Calculated properties

| Compound | Space group | System | Functional | Remark | Result |
|---|---|---|---|---|---|
| monoclinic As2Se3 | P21/c | -1% uniaxial strain along [001] | r²SCAN+rVV10 | - | E_strained − E_unstrained 0.661 meV atom⁻¹; stress along the uniaxial loading direction (positive for tension) -0.800 GPa |
| wurtzite ZnO | P63mc, hexagonal | V(O)–F(O) center | DFT-HSE06 | - | metastable charge-state transition level (3+/2+) referenced to the VBM 1.54 eV; metastable charge-state transition level (3+/2+) under the CBM 0.99 eV; metastable charge-state transition level (2+/1+) referenced to the VBM 0.84 eV; metastable charge-state transition level (2+/1+) under the CBM 1.69 eV |
| ErAu on Ge(111) | - | - | r²SCAN with HSE06 band edges | this method failed its lab check; 4f levels left out | electron barrier height 0.39 eV; hole barrier height 0.26 eV |
| Al1 Ba2 Pt1 | R3m, rhombohedral | - | DFT-PBEsol | - | mass density 5.65 g/cm³; energy relative to the most stable decomposition products 45 meV atom⁻¹; total density of states (TDOS) at EF 1.12 per eV per atom |
| N3 Ta2 V1 | P-6m2, hexagonal | Vac(V)[0], pure-element reservoirs, 24-atom supercell | DFT-PBEsol | - | E_f 4.53 eV |
| Br2 Cl4 Tc1 Tl2 | I4/mmm, tetragonal | - | r²SCAN+rVV10 shifted to the HSE06 gap | - | direct optical absorption onset E_onset at 1 μm⁻¹ 2.96 eV; theoretical absorption onset relative to the band gap 0.30 eV; direct optical absorption onset E_onset at 10 μm⁻¹ 3.18 eV; direct-transition absorption coefficient α(589 nm) 0.00 per μm; maximum theoretical PV efficiency for a 0.5-micrometer-thick absorber (direct absorption only) 4.7 % |
| CdZn3S4 | P-43m | - | PBEsol, with the gap widened to HSE06's | - | high-frequency dielectric constant with the band gap corrected to the HSE06 value 5.2; ε_static (Eg widened to the HSE06 value) 8.6 |
| La3Ga2 | C2/c | - | DFT-r2SCAN | - | net magnetization 0.12 μB/atom |
| Hf1 Sc2 | C2/m, monoclinic | - | DFT-r2SCAN | - | Sc 3d partial density of states at the Fermi level per eV per Sc atom 0.64; Hf 5d partial density of states at the Fermi level per eV per Hf atom 0.66 |
| O8 V2 Zn3 | Cmce, orthorhombic | As(O) (4-fold site), site fraction 1/16 | DFT-PBEsol | doubtful: the moment doesn't fit the electron count, so bands are partly filled on this k-mesh | total magnetic moment per cell 0.500 μ_B; maximum spin magnetic moment on a single atom 0.143 μ_B |
| Cu4 Rh1 Zn5 | P4/mmm, tetragonal | - | DFT-r2SCAN | - | interband contribution to ε2 at 3 eV 6.9; interband contribution to ε2 at 5 eV 6.9 |
| Cu1 P3 Si2 | Cc, monoclinic | Si(Cu) | r²SCAN with HSE06 band edges | further charges may be stable | charge-state transition level (3+/1+) referenced to the VBM 0.46 eV; charge-state transition level (3+/1+) under the CBM 0.52 eV |
| H1 Sc1 Sn1 | Pnma, orthorhombic | - | DFT-r2SCAN | - | modulus of elasticity in shear 28 GPa; Young's modulus 73 GPa |
| Ca2 Mo1 O6 Y1 | C2/m, monoclinic | - | r²SCAN+U | - | elastic constant C46 -9.6 GPa |
| Au3 Rb1 Se2 | P-3m1, trigonal | hole transport | r²SCAN+SOC | - | Seebeck coefficient α for a doping density of 1e+18/cm³ at 300 K 426 uV/K; Seebeck coefficient α for a doping density of 1e+19/cm³ at 300 K 240 uV/K; Seebeck coefficient α for a doping density of 1e+20/cm³ at 300 K 110 uV/K; Seebeck coefficient α for a doping density of 1e+21/cm³ at 300 K 33 uV/K |
| diamond cubic Si | Fd-3m, cubic | O(Si) | r²SCAN with HSE06 band edges | further charges may be stable | unpaired electron number in the q = 0 state 0.00; unpaired electron number in the q = -1 state 1 |
| B1 N2 Ti4 | Cmcm, orthorhombic | - | r²SCAN with the coupling to phonons | - | Sommerfeld constant γ from r2SCAN 7.31 mJ/(mol K²) |
| Be1 Hg2 Te4 Zn1 | R3m, rhombohedral | - | DFT-PBEsol | without LO-TO splitting | ω_max(Γ) 458 1/cm |
| Be1 Cd2 Hg1 Te4 | Cm, monoclinic | - | DFT-PBEsol | - | V/N 30.9 A^3/atom |
| Al3 Cu1 Pd2 Y3 | P-62m, hexagonal | - | DFT-r2SCAN | - | reflectivity (450 nm) 50 %; reflectivity (550 nm) 53 %; reflectivity (633 nm) 54 %; reflectivity (650 nm) 55 % |
| In2 S4 Zn1 | - | Hg(In) (4-fold site) in a sheet, site fraction 1/8 | DFT-PBEsol | doubtful | vacuum work function 5.66 eV |
| Hf1 N2 Ta2 Ti1 | Pm, monoclinic | - | PBEsol+DMFT | - | maximum long-time d-shell magnetic moment in the paramagnetic phase 0.054 μ_B; highest instantaneous on-site magnetic moment of the d electrons 1.488 μ_B; quasiparticle mass renormalisation 1.049 |
| Cl1 H1 I1 K1 | Pm, monoclinic | - | r²SCAN+rVV10 | - | heat of formation -1.12 eV/atom |
| Cu1 Np1 O6 Sr2 | C2/m, monoclinic | - | r²SCAN+U | - | avg. Bader vol. (Sr) 16.6 Å^3; avg. Bader vol. (Cu) 9.4 Å^3; avg. Bader vol. (Np) 13.6 Å^3; avg. Bader vol. (O) 13.6 Å^3 |
| hexagonal niobium disilicide (10-11)/H-phase Ti2AlN (0001) | - | - | r²SCAN+rVV10 | - | W_sep 4.48 J/m^2; shortest interatomic distance across the interface 2.39 Å; work function difference (NbSi2 minus Ti2AlN) 0.21 eV |
| Al4 Fe5 Tc1 | P4/mmm, tetragonal | - | DFT-r2SCAN | - | bulk modulus K 126 GPa |
| C6 Nb1 | P6/mmm, hexagonal | - | DFT-r2SCAN | the magnetic order is undecided | largest atomic magnetic moment 0.58 μ_B; μ_0M_s 0.16 T; absolute value of the spin polarization at EF 29 %; FM stabilisation energy against the most favourable competing order 4 meV per magnetic atom |
| Pb4 S3 Se1 | Cmmm, orthorhombic | - | r²SCAN+rVV10 | - | electron effective mass 0.19 m₀ |
| As22 Ba13 Si6 Sn8 | I-42m, tetragonal | - | r²SCAN+rVV10 | - | average Bader charge of Ba 1.37 e; average Bader charge of Sn 0.33 e; average Bader charge of Si 1.21 e; average Bader charge of As -1.26 e |
| Ag2 Ba1 Se4 Tl1 | I-42m, tetragonal | - | r²SCAN+SOC | - | density of states N(E) averaged over approximately EF ± 0.2 eV 0.265 states/eV per atom |
| Ba2 Fe1 O6 W1 | R-3m, rhombohedral | V(Fe)[0], Fe-rich limit | r²SCAN+U | - | total magnetic moment change ΔM 4 μ_B |
| Hf3SSe3Te2 | Cm | -0.8% biaxial strain in the (100) plane | r²SCAN+D3(BJ) | - | E_strained − E_unstrained 0.821 meV atom⁻¹; mean in-plane stress σ∥ (positive = tensile) -0.545 GPa |